{"compound": "La2USe5", "space_group": "#62", "method": "r²SCAN+rVV10 shifted to the HSE06 gap", "theoretical onset above band gap [eV]": 0.02, "onset of direct absorption at 10 per μm [eV]": 2.84, "direct absorption at 589 nm [per μm]": 3.4, "efficiency of an ideal solar cell 0.5 μm thick by direct absorption [%]": 28.0}
{"compound": "Na3Th2NpN6", "space_group": "#12", "method": "r²SCAN shifted to the HSE06 gap+SOC", "theoretical onset above band gap [eV]": 0.09, "onset of direct absorption at 10 per μm [eV]": 2.97, "direct absorption at 589 nm [per μm]": 2.5, "efficiency of an ideal solar cell 0.5 μm thick by direct absorption [%]": 19.7}